We ran r²SCAN on KCaSn2O6 (space group Cmmm) (on the lattice of KCaNb2O6) and found that its density of states within about 0.2 eV of the Fermi level is 0.642 states/eV per atom.